Calculations on ZnGe2F6 in C2/c, monoclinic with r²SCAN+rVV10 shifted to the HSE06 gap yield a photon energy at which the direct absorption coefficient reaches 1 μm⁻¹ of 5.87 eV, a calculated absorption onset relative to the band gap of 0.37 eV, a photon energy at which the direct absorption coefficient reaches 10 μm⁻¹ of 5.97 eV, a direct absorption coefficient at 589 nm of 0.00 per μm and a photovoltaic efficiency limit of a 0.5 μm film from direct optical transitions of 0.0 %.